{"compound": "In3 N7 Sc4", "space_group": "R3m, rhombohedral", "method": "PBEsol", "volume of the conventional unit cell (hexagonal axes) [Å³]": 498.8, "number of atoms in the cell": 42}
{"compound": "Mo1 Ni2 P4 W1", "space_group": "P6̄m2, hexagonal", "method": "r2SCAN", "conventional cell volume (8 atoms) [Å³]": 107.2}